DFT results

NiAl (space group P213); PET-OMAD-S (machine-learned potential); conventional cell volume 95.97 Å³; number of atoms in the cell 8; volume per atom 12.00 Å³
Au4SrAs2 (gold strontium arsenide) (space group R-3m); PBEsol; conventional cell volume (hexagonal axes) 425.5 Å³; number of atoms in the cell 21
MgHgTe2 (space group C2/c); LDA; conventional cell volume (16 atoms) 448.2 Å³
SrPd2In (space group P63/mmc); PET-OMat-S (machine-learned potential); conventional cell volume 193.4 Å³; number of formula units Z 2
TlCl (thallium chloride) (space group Fm-3m); revPBE; conventional cell volume (8 atoms) 301.6 Å³
Au (space group Fm-3m); PBEsol; conventional cell volume 67.99 Å³; number of atoms in the cell 4
LaAc3Te6 (space group R-3c); r²SCAN+D4; conventional cell volume (hexagonal axes, Z = 6) 2201 Å³
NaCl-type LuSe; r2SCAN; conventional cell volume (Z = 4) 176.2 Å³
La-Y-Ga-Al compound LaYGaAl (space group F-43m); r²SCAN+D3(BJ); conventional cell volume 394.4 Å³; number of formula units Z 4; volume per atom 24.65 Å³
K2Na2MgZn3P4 (space group Fmm2); r²SCAN+D4; conventional cell volume 1023 Å³; number of formula units Z 4
SrIrRhB2 (strontium iridium rhodium boride) (space group I-4m2); HSE12s; conventional cell volume 160.7 Å³; number of atoms in the cell 10
δ-HAlO2 (space group Pmn2_1); SCAN; conventional cell volume 55.72 Å³; number of atoms in the cell 8
Mg2Pb2P3As (space group C2); r2SCAN; conventional cell volume (16 atoms) 434.1 Å³
BaTiF6 (space group P2/m); r2SCAN; conventional cell volume 121.3 Å³; number of atoms in the cell 8
TiIrSi2 (titanium iridium silicide) (space group Pmn2_1); r2SCAN; conventional cell volume (8 atoms) 112.1 Å³
NaCa3Cd4 (space group P4/mmm); r2SCAN; conventional cell volume 217.8 Å³; number of atoms in the cell 8
Al4GeO8 (space group P2_1/c); r2SCAN; conventional cell volume (Z = 2) 224.9 Å³
Ti-Cr compound Ti5Cr3 (space group P4/mmm); r2SCAN; conventional cell volume (Z = 1) 118.6 Å³
Sr-Ca-Pt-Ga compound SrCaPt6Ga4 (space group P6/mmm); HSE06; conventional cell volume (12 atoms) 217.5 Å³
Zr4Se5S3 (space group Pm); HSE06+D3(BJ); conventional cell volume 279.4 Å³; number of atoms in the cell 12
c-In2O3; r²SCAN+U; conventional cell volume 1048 Å³; number of atoms in the cell 80
Cu4HfTe4 (copper hafnium telluride) (space group P-43m); r²SCAN+rVV10; conventional cell volume 219.5 Å³; number of formula units Z 1
CdZn3As2I2 (space group C2); HSE06; conventional cell volume (16 atoms) 472.0 Å³; volume per atom 29.50 Å³
rock salt BaO; LDA; conventional cell volume (8 atoms) 162.6 Å³; volume per atom 20.33 Å³